Simulation summary

* orthorhombic Li3FeIn2O6 [#70]: HSE06 volume of the conventional unit cell 985.9 Å³, number of atoms in the cell 96
* orthorhombic NiFeVO4 [#74]: HSE06 volume of the conventional unit cell (28 atoms) 289.8 Å³
* MgBeAlCl7 [R3]: r2SCAN+rVV10 volume of the conventional unit cell (hexagonal axes) 858.6 Å³, number of formula units Z 3
* monoclinic Si4GeSn3 [#3]: LDA volume of the conventional unit cell 194.8 Å³, number of atoms in the cell 8, volume per atom 24.36 Å³
* monoclinic Hf3Zr2N4 [#12]: PBEsol volume of the conventional unit cell 230.4 Å³, number of formula units Z 2
* tetragonal ScCo2Ga2 [#139]: r2SCAN volume of the conventional unit cell (Z = 2) 148.2 Å³, volume per atom 14.82 Å³
* TiW2RuN2 [Imm2]: SevenNet-0 (machine-learned potential) volume of the conventional unit cell (Z = 2) 144.5 Å³
* cubic MgScCu2 [#225]: r2SCAN volume of the conventional unit cell 255.7 Å³, number of formula units Z 4
* trigonal Hf3NbC2Si2 [#156]: PBEsol volume of the conventional unit cell (8 atoms) 118.2 Å³
* tetragonal BaSr4V5O15 [#123]: PBE+U volume of the conventional unit cell 303.0 Å³, number of atoms in the cell 25, volume per atom 12.12 Å³
* ZnSe: vdW-DF2 volume of the conventional unit cell (8 atoms) 207.2 Å³
* trigonal Lu2InGaO6 [#164]: MACE-MPA-0 (machine-learned potential) volume of the conventional unit cell (10 atoms) 136.2 Å³
* monoclinic RhCo [#12]: PBEsol volume of the conventional unit cell (8 atoms) 97.35 Å³
* WPt2 [P6/mmm]: EAM (force field) volume of the conventional unit cell (Z = 1) 49.74 Å³, volume per atom 16.58 Å³
* Sb4SeTe5 [R-3m]: LDA volume of the conventional unit cell (hexagonal axes) 912.0 Å³, number of atoms in the cell 30
* orthorhombic WMo4C5 [#38]: MACE-MPA-0 (machine-learned potential) volume of the conventional unit cell 205.8 Å³, number of atoms in the cell 20
* tetragonal Hg2BrI [#107]: r2SCAN volume of the conventional unit cell 278.2 Å³, number of formula units Z 2
* monoclinic TlHF2 [#12]: SevenNet-0 (machine-learned potential) volume of the conventional unit cell (8 atoms) 159.7 Å³
* trigonal CaPr2Cu4P4 [#164]: r2SCAN volume of the conventional unit cell 204.8 Å³, number of formula units Z 1
* tetragonal MgPt3 [#139]: r2SCAN volume of the conventional unit cell (Z = 4) 243.7 Å³
* cubic pyrochlore AgSbO3: r2SCAN volume of the conventional unit cell (Z = 16) 1088 Å³, volume per atom 13.60 Å³
* cubic NaPF6 [#225]: PBEsol volume of the conventional unit cell (Z = 4) 478.1 Å³
* YZn5 [P6/mmm]: MACE-MPA-0 (machine-learned potential) volume of the conventional unit cell 101.9 Å³, number of formula units Z 1, volume per atom 16.98 Å³
* orthorhombic CsDyZnSe3 [#63]: r2SCAN+rVV10 volume of the conventional unit cell 707.3 Å³, number of atoms in the cell 24, volume per atom 29.47 Å³
* orthorhombic Cu2ZnSnSe2Te2 [#42]: PBEsol volume of the conventional unit cell (Z = 4) 810.0 Å³
* triclinic Bi6Sb2SeSTe10 [#1]: PET-OMat-S+D3(BJ) (machine-learned potential) volume of the conventional unit cell (20 atoms) 650.0 Å³, volume per atom 32.50 Å³
* B11 ZrAg [P4/nmm]: PBEsol volume of the conventional unit cell 77.26 Å³, number of formula units Z 2, volume per atom 19.32 Å³
* orthorhombic Ca2SiTeO7 [#74]: HSE06 volume of the conventional unit cell (Z = 4) 488.0 Å³
* monoclinic C5H10N2Te2 [#15]: HSE06+D3 volume of the conventional unit cell (Z = 4) 836.1 Å³
* rhombohedral Lu4B6O15 [#146]: r2SCAN volume of the conventional unit cell (hexagonal axes) 1046 Å³, number of formula units Z 3
* K2NiF4-type Rb2MgF4: r2SCAN volume of the conventional unit cell (Z = 2) 228.2 Å³
* monoclinic Th4B2C5 [#12]: r2SCAN volume of the conventional unit cell (22 atoms) 345.4 Å³